Calculated properties

GGA-PBEsol predicts that P2 Ru2 Sc1 (I4/mmm, tetragonal) has a conventional cell volume (10 atoms) of 144.8 Å³ and a volume per atom of 14.48 Å³.
r2SCAN+rVV10 predicts that Ho1 N3 O9 (P2<sub>1</sub>/c, monoclinic) has a conventional cell volume (52 atoms) of 623.0 Å³.
GGA-PBEsol predicts that C15 ZrCr2 (Fd-3m) has a conventional cell volume of 350.7 Å³ and a number of formula units Z of 8.
PET-OMat-S (machine-learned potential) predicts that Cd2ZnS3 (Imm2) has a conventional cell volume (12 atoms) of 288.1 Å³.
r2SCAN meta-GGA gives Ba1 Fe31 (Fm-3m, cubic) a conventional cell volume (128 atoms) of 1568 Å³.
r2SCAN+U predicts that Ba4 Fe4 O9 (Pmmm, orthorhombic) has a conventional cell volume of 259.1 Å³ and a number of atoms in the cell of 17.
r2SCAN meta-GGA predicts that Bi2 Ca2 Cd1 (Cmc2<sub>1</sub>, orthorhombic) has a conventional cell volume (20 atoms) of 629.9 Å³.
MACE-MPA-0 (machine-learned potential) gives Au1 O4 Sb1 (I-4, tetragonal) (remark: doubtful: it relaxed to a cell whose proportions differ from the given one's by over 8%) a conventional cell volume of 200.2 Å³ and a number of formula units Z of 2.
PET-OMat-S (machine-learned potential) gives Cu3Au-type SnPt<sub>3</sub> a conventional cell volume of 66.89 Å³, a number of formula units Z of 1 and a volume per atom of 16.72 Å³.
PET-OMAD-S+D3(BJ) (machine-learned potential) predicts that Hf2 S4 Se2 Zr1 (C2/m, monoclinic) has a conventional cell volume of 380.7 Å³, a number of atoms in the cell of 18 and a volume per atom of 21.15 Å³.
r2SCAN+rVV10 predicts that Mo1 Nb3 Ta1 Ti3 (R3m, rhombohedral) has a conventional cell volume (hexagonal axes, 24 atoms) of 409.7 Å³.
r2SCAN meta-GGA predicts that molybdenum dinitride (MoN<sub>2</sub>) (P-6m2, hexagonal) has a conventional cell volume (Z = 1) of 28.35 Å³ and a volume per atom of 9.448 Å³.
CAM-B3LYP predicts that pyrite-type plumbic oxide has a conventional cell volume (12 atoms) of 150.7 Å³.
r2SCAN meta-GGA gives LaSbO4 (C2/c) a conventional cell volume of 335.0 Å³ and a number of formula units Z of 4.
r2SCAN meta-GGA gives B5 Ca2 Ru3 (C2, monoclinic) a conventional cell volume (Z = 2) of 275.4 Å³.
r2SCAN+rVV10 gives KInSe2 (I-42d) a conventional cell volume of 504.3 Å³ and a number of formula units Z of 4.